DFT results

compound & symmetry & theory & result \\
\hline
Zr3Ir7Si4 & C2/m & r²SCAN & C46 5.7 GPa \\
CoTiO3 & R-3 & r²SCAN+U & C15 2.1 GPa \\